We ran r2SCAN+rVV10 on orthorhombic BiSbSe3 and found that its cell volume (Z = 4) is 560.2 Å³.
When sodalite-type Li4Be3(AsO4)3Cl is calculated with r2SCAN, the cell volume is 556.6 Å³, the number of atoms in the cell is 46 and the volume per atom is 12.10 Å³.
We ran HSE06 on Cu2CdSnS2TeSe (space group P1) and found that its cell volume (8 atoms) is 195.1 Å³.
We ran MACE-MPA-0 (machine-learned potential) on Sr2RuNbO6 (space group I4/m) and found that its cell volume (20 atoms) is 261.4 Å³ and its volume per atom is 13.07 Å³.
We ran SevenNet-l3i5 (machine-learned potential) on Co3Fe2Ni (space group Pmm2) and found that its cell volume (Z = 1) is 65.62 Å³ and its volume per atom is 10.94 Å³.
When EuMo2Si2C (space group P4/mmm) is calculated with r2SCAN, the cell volume is 96.18 Å³ and the number of atoms in the cell is 6.
When MgAl2O4 spinel (space group Fd-3m) is calculated with HSE06+D3, the cell volume (56 atoms) is 514.6 Å³.
We ran PBE on V3N2 (space group I4/mmm) and found that its cell volume (Z = 2) is 99.80 Å³ and its volume per atom is 9.980 Å³.
When In2HfN3 (space group P-3m1) is calculated with HSE06, the cell volume is 74.38 Å³ and the number of atoms in the cell is 6.
We ran PET-MAD-S 1.6 (machine-learned potential) on half-Heusler ZrPdSn and found that its cell volume (12 atoms) is 256.5 Å³.
When KHBr2 (space group P6_3/mmc) is calculated with r2SCAN+D3(BJ), the cell volume (8 atoms) is 282.4 Å³.
When HfCo2Ga (space group Fm-3m) is calculated with r2SCAN, the cell volume is 214.6 Å³, the number of atoms in the cell is 16 and the volume per atom is 13.41 Å³.
When CaO is calculated with PET-MAD-S 1.6+D3(BJ) (machine-learned potential), the cell volume is 109.0 Å³ and the number of formula units Z is 4.
When Y2ZnGa (space group Immm) is calculated with HSE06, the cell volume is 182.7 Å³ and the number of formula units Z is 2.
When Cs2Au2I3Cl3 (space group Fmm2) is calculated with PET-OMAD-S+D3(BJ) (machine-learned potential), the cell volume is 1287 Å³ and the number of formula units Z is 4.
When AuCu (space group Pmmn) is calculated with PBEsol, the cell volume (Z = 2) is 57.30 Å³.